DFT results

Crystal, Symmetry, Functional, Volume of the conventional unit cell (Z = 2) [Å³]
W2In2O7, P-1, r2SCAN, 383.7